[PET-OMat-S+D3(BJ) (machine-learned potential)] AlB7N8 in Cm: cell volume V = 297.0 Å³, number of formula units Z = 2
[DFT-r2SCAN] Cu5Co2 in No. 139: conventional cell volume (Z = 2) = 158.3 Å³
[r²SCAN+D3(BJ)-ATM] SrCdSn2O6 in R3: cell volume V (hexagonal axes) = 411.3 Å³, number of atoms in the cell = 30
[GFN1-xTB (tight binding)] AlGaIn2P4 in No. 6: unit cell volume = 191.0 Å³, number of atoms in the cell = 8
[DFT-HSE06] NaO in P63/mmc: unit cell volume = 99.31 Å³, number of atoms in the cell = 8
[rSCAN] SnAg2Mg in No. 123: unit cell volume = 77.54 Å³, number of formula units Z = 1
[DFT-PBEsol] TiCs2F2Cl4 in No. 12: volume of the conventional unit cell (Z = 2) = 501.5 Å³
[DFT-r2SCAN] PtCaGe in No. 198: conventional cell volume (Z = 4) = 268.9 Å³
[DFT-PBE] Cr3La5P in No. 193: unit cell volume (18 atoms) = 523.3 Å³, volume per atom = 29.07 Å³
[DFT-r2SCAN] Hf5TlN4 in No. 166: cell volume V (hexagonal axes) = 410.7 Å³, number of formula units Z = 3
[DFT-r2SCAN] Zn2La2BN3 in No. 44: cell volume V (160 atoms) = 2627 Å³
[vdW-DF-cx] AlRe2 in No. 139: unit cell volume (6 atoms) = 85.02 Å³
[DFT (LDA)] MoTaC2 in No. 187: conventional cell volume (4 atoms) = 42.35 Å³
[DFT-r2SCAN] Ru5CoW2 in No. 139: volume of the unit cell = 218.8 Å³, number of formula units Z = 2, volume per atom = 13.67 Å³
[MACE-MPA-0 (machine-learned potential)] GaMnGe in No. 129: unit-cell volume = 89.81 Å³, number of formula units Z = 2
[r²SCAN+rVV10] Hf2Te3Se in No. 164: conventional cell volume = 355.8 Å³, number of formula units Z = 2
[r²SCAN+rVV10] AlTlAs2O6 in No. 149: unit cell volume (Z = 2) = 284.4 Å³, volume per atom = 14.22 Å³
[r²SCAN+rVV10] KAg2NbSe4 in Ama2: cell volume = 927.7 Å³, number of atoms in the cell = 32
[MACE-MPA-0 (machine-learned potential)] β-Si3N4: cell volume V = 148.2 Å³, number of formula units Z = 2
[optB86b-vdW] HgSb2O6 in No. 162: unit-cell volume = 121.3 Å³, number of formula units Z = 1
[DFT-r2SCAN] KCs2I3 in No. 164: conventional cell volume (6 atoms) = 323.6 Å³
[r²SCAN+U] MnAgF3 in No. 160: cell volume V (hexagonal axes) = 228.3 Å³, number of formula units Z = 3
[MACE-MPA-0 (machine-learned potential)] Hf2Au in I4/mmm: unit-cell volume = 122.0 Å³, number of atoms in the cell = 6, volume per atom = 20.33 Å³
[DFT-r2SCAN] B13O2 in No. 166: cell volume (hexagonal axes, Z = 3) = 332.1 Å³